{"formula": "calcium silver silicide CaAg₂Si", "sg": "#63", "xc": "r²SCAN", "formation energy [eV per atom]": -0.23}